NbWIrPt (Pmmm, orthorhombic); r2SCAN meta-GGA; formation energy: -0.47 eV atom⁻¹
Ti6PtAs2 (P-62m, hexagonal); r2SCAN meta-GGA; formation energy: -0.87 eV atom⁻¹
Ba3ReN4Br (Pnma, orthorhombic); r2SCAN+rVV10; formation energy: -1.30 eV atom⁻¹
InI2F (Immm); r2SCAN+rVV10; formation energy: -1.33 eV atom⁻¹
NaCoIO6 (P312, trigonal); r2SCAN meta-GGA; formation energy: -0.89 eV atom⁻¹
Y4Sb3Te (Cmmm, orthorhombic); r2SCAN meta-GGA; formation energy: -1.49 eV atom⁻¹
GdAuTe2 (P-42_1m, tetragonal); r2SCAN+rVV10; formation energy: -0.99 eV atom⁻¹
TlAgTe (P-6m2); DFT-LDA; formation energy: -0.07 eV atom⁻¹ [experimental value: TlAgTe (Pnma): formation enthalpy -63.6 kJ/mol (298 K, EMF)]
NaBeAs (P-6m2, hexagonal); RPA@r2SCAN; formation energy: -0.53 eV atom⁻¹
FrAlTe2 (P6_3/mmc, hexagonal); r2SCAN meta-GGA; formation energy: -0.74 eV atom⁻¹
Hf4InC2Bi (P-6m2, hexagonal); r2SCAN meta-GGA; formation energy: -0.73 eV atom⁻¹
α-germanium selenide (Pnma, orthorhombic); r2SCANh; formation energy: -0.20 eV atom⁻¹ [experimental value: formation enthalpy -50.3 kJ/mol (298.15 K)]